Calculations on AgFe2I2Br6 [P-1] with HSE06 hybrid DFT yield a theoretical direct band gap of 1.10 eV and a theoretical band gap with SOC of 1.00 eV.
With r2SCAN meta-GGA, we obtain for RuZnLaBaO₆ [P1, No. 1] a mean local plus induced spin moment per Ru atom of 3 μB.
With EAM (force field), we obtain for Pd3Cu [Pm-3m] a lowest zone-center optical phonon frequency (negative if imaginary) of 134.4 cm-1.
With r2SCAN meta-GGA, we obtain for intermetallic NdCo₂Al₈ [Pbam, No. 55] an ωp of 2.39 eV, an rms band velocity at the Fermi level of 3.06 ×10⁵ m/s, a product of resistivity and mean free path of 29.6 ×10⁻¹⁶ Ω m², a lowest plasma frequency ωp of 1.51 eV, a maximum Drude plasma frequency of 3.22 eV and a ρλ product along the best axis of 19.2 ×10⁻¹⁶ Ω m².
Calculations on SiO₂-GeO₂-ZrO₂ glass (25 mol% GeO₂ and 12 mol% ZrO₂, balance SiO₂) with r2SCAN+rVV10 (remark: a learned potential made the glass; the cells have voids) yield a material density of 2.91 g/cm³.
With r2SCAN+rVV10, we obtain for the C₁₂H₁₆CaK₂N₁₂O₁₆ (111̄) surface [C2/m, No. 12] (outermost layer H, subsurface O) a position of filled surface states above the valence band edge of 0.19 eV and a mean tensile surface stress (τ11 + τ22)/2 of 0.0 N/m.
With r2SCAN meta-GGA, we obtain for Sm3AuO6 [P-1] (remark: has imaginary modes) a min. phonon freq. (imag. as negative) of -31 cm-1, a maximum phonon frequency of 670 cm-1 and a highest long-wavelength LO phonon frequency ωLO of 670 cm-1.
With r2SCAN meta-GGA, we obtain for intermetallic BaRh₄Sn₆ [I4̄2m, No. 121] a V/N of 22 Å3/atom.
Calculations on intermetallic Nb₂Mn [Cmmm, No. 65] with r2SCAN meta-GGA yield a theoretical band-gap energy of 0.0 eV.
Calculations on Ca4BiS2 [Cmcm] with r2SCAN+rVV10 shifted to the HSE06 gap yield a theoretical optical absorption onset relative to Eg of 0.23 eV, a lowest photon energy with direct absorption coefficient α_dir ≥ 10 μm⁻¹ of 1.18 eV, a direct-transition absorption coefficient α(589 nm) of 9.1 per μm and an ideal PCE at 0.5 μm absorber thickness (direct transitions only) of 18.0 %.
Calculations on K2Ti2O5 [C2/m] with r2SCAN meta-GGA yield a shear modulus of 33.2 GPa, an elastic modulus of 85.9 GPa, a negative ratio of transverse to axial strain of 0.29, a D_calc of 3.01 g/cm³, a bulk modulus B of 62.8 GPa and a Ranganathan–Ostoja-Starzewski anisotropy index of 0.87.
With HSE06 hybrid DFT, we obtain for Fe on In's site in CuPt-ordered In2AsP [R3m] (site 3a at 0 0 0.5) a (0/-) level relative to the valence band maximum of 0.29 eV and a (0/-) level's depth below the conduction band minimum of 0.54 eV.
With r2SCAN+U+rVV10, we obtain for Tl₂SrCrCl₆ (thallium strontium chromium chloride) [P1̄, No. 2] an absolute value of the spin moment μS at the Cr site (SOC included) of 3.44 μB and a net spin magnetisation including spin-orbit coupling of 4.00 μB per formula unit.
With r2SCAN meta-GGA, we obtain for intermetallic SrMgCuGa₂ [Imm2, No. 44] an ωp of 5.10 eV, an rms band velocity at the Fermi level of 6.78 ×10⁵ m/s, a product of resistivity and mean free path of 13.7 ×10⁻¹⁶ Ω m², a lowest plasma frequency ωp of 4.57 eV, a maximum Drude plasma frequency of 5.62 eV and a ρλ product along the best axis of 12.7 ×10⁻¹⁶ Ω m².
Calculations on P-4m2 CdZnTe2(001) [zincblende (100)] on P-3m1 BaMg2P2(10-11), fit 2 with r2SCAN+rVV10 yield a work of separation per unit area of 0.830 J m-2, a shortest nearest-neighbour distance across the interface of 2.36 Å and a potential step due to the interface dipole of 1.29 eV.
Calculations on Ba₂NiReO₆ (barium nickel rhenium oxide) [Fm3̄m, No. 225] with r2SCAN+U yield a free-carrier plasma energy without interband screening of 1.19 eV, a lowest plasmon energy of 0.79 eV, a width of the transparency window above the plasmon of 2.39 eV, a solar-weighted absorptance of an optically thick sample of 81 %, a visible light transmittance of a 10 nm film of 92 % and an average imaginary part of the interband relative permittivity (800–2500 nm) of 0.09.
With HSE06 hybrid DFT, we obtain for a Pt antisite on the Sm site in BaSm₂PtO₅ (barium samarium platinum oxide) [P4/mbm, No. 127] (remark: 4f levels left out) a (+/-) level relative to the valence band maximum of 1.02 eV, a (+/-) level's depth below the conduction band minimum of 2.88 eV, a (-/2-) level relative to the valence band maximum of 2.25 eV, a (-/2-) level's depth below the conduction band minimum of 1.64 eV, a (2-/3-) level relative to the valence band maximum of 2.53 eV and a (2-/3-) level's depth below the conduction band minimum of 1.37 eV.
Calculations on Ga₃AsTe₂Se [Cm, No. 8] with r2SCAN and r2SCAN+rVV10 yield a largest linear electro-optic coefficient of 5.71 pm/V, a largest EO figure of merit n³r of 166 pm/V and a maximum n³r/ε with ε along the applied field of 13.2 pm/V.
Calculations on intermetallic MnIr₂Co [P4/mmm, No. 123] with r2SCAN meta-GGA yield a DOS within ~0.4 eV of EF of 0.985 states/eV per atom, a spin polarization near EF of 13.70 % and a largest local spin magnetic moment μ_spin of 3.368 μB.
Calculations on HfFe₂P₂ (hafnium iron phosphide) [P3̄m1, No. 164] with r2SCAN meta-GGA yield a shear modulus of 76.1 GPa, an elastic modulus of 191 GPa, a negative ratio of transverse to axial strain of 0.25, a D_calc of 8.09 g/cm³, a bulk modulus B of 128 GPa and a Ranganathan–Ostoja-Starzewski anisotropy index of 0.66.
With PBEsol+SOC, we obtain for NiUSrBaO₆ [F4̄3m, No. 216] a net spin moment of 0.2 μB per atom.
Calculations on a neutral Au antisite on the Ru site in intermetallic Nb₆RuAu [Pm3̄, No. 200] (simulation box of 32 atoms) with DFT (PBEsol) yield a DOS within ~0.4 eV of EF of 0.911 states/eV per atom.
Calculations on MnCo2Pb3 [Cmmm] (on the lattice of MnCo2Sn3) with SevenNet-l3i5 (machine-learned potential) yield a lowest zone-center optical phonon frequency (negative if imaginary) of 26.90 cm-1.
With r2SCAN+rVV10, we obtain for Sr₂Ag₃AuSb₄ (strontium silver gold antimonide) [P4̄m2, No. 115] an electron occupation of the 4d subshell per silver atom of 9.8, a normalized first moment of the occupied Ag 4d projected density of states about EF of -5.29 eV, an electron occupation of the 5d subshell per gold atom of 9.8, a normalized first moment of the occupied Au 5d projected density of states about EF of -4.70 eV, an electron occupation of the 5s subshell per antimony atom of 1.8 and a normalized first moment of the occupied Sb 5s projected density of states about EF of -9.57 eV.
With r2SCAN meta-GGA, we obtain for LaMg2Pd2 [I4/mmm] a minimum Mg–Pd interatomic distance of 2.71 Å and a minimum La–Pd interatomic distance of 3.25 Å.
Calculations on SrGeSe₂ [Pmc2₁, No. 26] with r2SCAN+rVV10 and r2SCAN yield a centre wavenumber of the strongest Raman band of 102 cm-1, a percentage contribution of the strongest mode to the total integrated Raman intensity of 78, a Raman scattering efficiency S of the strongest mode of 64000 ×10⁻⁹ per cm per sr, a total Raman scattering efficiency S of 82000 ×10⁻⁹ per cm per sr and a Tr(ε∞)/3 of 9.65.
Calculations on Ir₂BaGeAs [I4mm, No. 107] with r2SCAN meta-GGA yield an electron occupation of the 5p subshell per barium atom of 6.0, a normalized first moment of the occupied Ba 5p projected density of states about EF of -14.36 eV, an electron occupation of the 5d subshell per iridium atom of 8.0, a normalized first moment of the occupied Ir 5d projected density of states about EF of -3.40 eV, an electron occupation of the 4s subshell per germanium atom of 1.6 and a normalized first moment of the occupied Ge 4s projected density of states about EF of -9.17 eV.
With DFT-LDA, we obtain for TlS₃Cl [R3m, No. 160] a formation enthalpy of -0.1 eV atom⁻¹.
With r2SCAN+rVV10, we obtain for Na₂Y₂PaS₆ (sodium yttrium protactinium sulfide) [C2/m, No. 12] a minimum Pa–S interatomic distance of 2.72 Å, a minimum Y–S interatomic distance of 2.73 Å and a minimum Na–S interatomic distance of 2.90 Å.
With HSE06 hybrid DFT, we obtain for VNaRb₂OF₅ [I4mm, No. 107] a theoretical band-gap energy of 4.2 eV.
With SevenNet-l3i5 (machine-learned potential), we obtain for InB₄N₅ [I4̄m2, No. 119] a compression modulus of 227 GPa.
Calculations on intermetallic NiPd₄ [I4/mmm, No. 139] with r2SCAN meta-GGA yield a compression modulus of 187 GPa.